Simulation summary

r2SCAN predicts that a self-trapped hole polaron in Cu₂Al₂Se₃S (space group C2, no. 5) (remark: no self-trapped carrier was found) has a stabilisation energy of the self-trapped state of 0.00 eV.

r2SCAN predicts that an excess electron self-trapped as a small polaron in Bi₂O₂(SO₄) (space group C2/c, no. 15) has a stabilisation energy of the self-trapped state of 0.14 eV, a level depth from the CBM (E_CBM − E) of 1.44 eV and a distortion energy E_dist of 1.30 eV.

r2SCAN+rVV10 predicts that an excess electron self-trapped as a small polaron in wurtzite MgTe (space group P6₃mc, no. 186) (remark: no self-trapped carrier was found) has a stabilisation energy of the self-trapped state of 0.00 eV.

r2SCAN+rVV10 gives an excess electron self-trapped as a small polaron in Bi₂AsS₂ (space group C2/m, no. 12) (remark: no self-trapped carrier was found) a stabilisation energy of the self-trapped state of 0.00 eV.

r2SCAN+rVV10 gives an excess electron self-trapped as a small polaron in Cd₂Ge₂As₃P (space group C2, no. 5) (remark: no self-trapped carrier was found) a stabilisation energy of the self-trapped state of 0.00 eV.

r2SCAN+rVV10 predicts that a self-trapped hole in Cd3ZnTe4 (space group I-42m) (remark: no self-trapped carrier was found) has a stabilisation energy of the self-trapped state of 0.00 eV.

r2SCAN+rVV10 predicts that an excess electron self-trapped as a small polaron in Sr₂GaSiP (space group P2₁/m, no. 11) (remark: no self-trapped carrier was found) has a stabilisation energy of the self-trapped state of 0.00 eV.

r2SCAN predicts that a self-trapped hole polaron in CsBiF₆ (space group R3̄, no. 148) has a stabilisation energy of the self-trapped state of 1.51 eV, a level energy relative to the VBM (E − E_VBM) of 4.11 eV and a distortion energy E_dist of 2.60 eV.